crystal	space group	functional	result
Bi2MoO6	I-42m	r2SCAN shifted to the HSE06 gap	long-wavelength limit of the optical refractive index n_∞ 2.32; electronic part of the relative permittivity (ε_el) 5.39; RI at 589 nm 2.42; birefringence in the long-wavelength limit 0.024; optical anisotropy Δn (589 nm) 0.033; V-number 18
Fm-3m MgO(100) on Pnma Ca2Si(100)	-	r2SCAN+rVV10 with HSE06 band edges	valence band offset (MgO relative to Ca2Si) -4.34 eV; conduction band offset (MgO relative to Ca2Si) 1.68 eV
Mn2Al	Fd-3m	PBEsol	ΔE_f -0.05 eV atom⁻¹
half-Heusler TiNiSn	-	r2SCAN	rms vibrational amplitude of titanium along a single axis at T = 298 K 0.068 angstrom; rms vibrational amplitude of nickel along a single axis at T = 298 K 0.067 angstrom; rms vibrational amplitude of tin along a single axis at T = 298 K 0.066 angstrom